[DFT (PBEsol)] CoCuGe2 (Pmn21): conventional cell volume (8 atoms) = 107.7 Å³, volume per atom = 13.47 Å³
[DFT (PBEsol)] AuIn8Sb (C222): conventional cell volume (Z = 2) = 521.8 Å³
[DFT (r2SCAN)] Mg5ZnS2Se2Te2 (P1): conventional cell volume (12 atoms) = 318.6 Å³
[DFT (r2SCAN)] Si2SO3 (C2): conventional cell volume = 199.3 Å³, number of formula units Z = 2
[DFT (r2SCAN)] MoCr2 (P63/mmc): conventional cell volume (Z = 4) = 155.4 Å³, volume per atom = 12.95 Å³
[r²SCAN+U] Sr39LaCu15CdO64 (P1): conventional cell volume = 1709 Å³, number of atoms in the cell = 120
[r²SCAN+SOC] Hf2V2N3 (Imm2): conventional cell volume = 160.8 Å³, number of atoms in the cell = 14
[DFT (r2SCAN)] Y2InS (P63/mmc): conventional cell volume = 201.9 Å³, number of atoms in the cell = 8, volume per atom = 25.24 Å³
[DFT (r2SCAN)] Fe5Co (Cmmm): conventional cell volume = 138.6 Å³, number of formula units Z = 2
[DFT (PBEsol)] TiNiC2 (P4/nmm): conventional cell volume (8 atoms) = 73.10 Å³
[DFT-LDA] Sr2CaBN3 (P4/mmm): conventional cell volume = 109.4 Å³, number of atoms in the cell = 7
[SCAN+rVV10] Pb3Bi2Se6 (R-3m): conventional cell volume (hexagonal axes) = 952.7 Å³, number of formula units Z = 3
[hybrid DFT (HSE06)] Au5Al3 (Cmmm): conventional cell volume (Z = 2) = 263.7 Å³
[r²SCAN+U] Fe(NH3)2PO4 (Pnma): conventional cell volume = 492.8 Å³, number of atoms in the cell = 56, volume per atom = 8.800 Å³
[DFT (r2SCAN)] Ni11Pd6Au4 (C2/m): conventional cell volume (Z = 2) = 562.0 Å³
[DFT (r2SCAN)] LaCoNiAs2 (P4/nmm): conventional cell volume = 167.6 Å³, number of atoms in the cell = 10, volume per atom = 16.76 Å³